When LiGaSeS [Cm] is calculated with DFT (PBEsol), the cell volume (16 atoms) is 343.6 Å³ and the volume per atom is 21.47 Å³.

We ran r2SCAN meta-GGA on tetragonal RhPt12Sn3 [P4/mmm] and found that its conventional cell volume is 256.2 Å³ and its number of formula units Z is 1.